{"formula": "LuScAl2O6", "sg": "I-42m", "xc": "MACE-MPA-0 (machine-learned potential)", "conventional cell volume (Z = 2) [Å³]": 194.7}
{"formula": "Cd2TiO4", "sg": "P4322", "xc": "DFT-PBEsol", "conventional cell volume (28 atoms) [Å³]": 363.6, "volume per atom [Å³]": 12.99}
{"formula": "Na2HPS4", "sg": "Cm", "xc": "DFT-r2SCAN", "conventional cell volume (Z = 2) [Å³]": 365.2, "volume per atom [Å³]": 22.82}
{"formula": "Mn2Fe3GaS8", "sg": "R-3m", "xc": "DFT-HSE06", "remark": "doubtful", "conventional cell volume (hexagonal axes, 42 atoms) [Å³]": 739.4}
{"formula": "Ga3As2P", "sg": "P3m1", "xc": "PET-MAD-S 1.6+D3(BJ) (machine-learned potential)", "conventional cell volume [Å³]": 129.4, "number of formula units Z": 1}
{"formula": "CsCl-type RuHf", "xc": "PET-MAD-S 1.6 (machine-learned potential)", "conventional cell volume (2 atoms) [Å³]": 33.98, "volume per atom [Å³]": 16.99}
{"formula": "MgCdCo2Te4", "sg": "I-4m2", "xc": "MACE-MPA-0 (machine-learned potential)", "conventional cell volume [Å³]": 377.5, "number of formula units Z": 2}
{"formula": "CuZn2AlTe4", "sg": "I-42m", "xc": "DFT-r2SCAN", "conventional cell volume [Å³]": 447.6, "number of formula units Z": 2}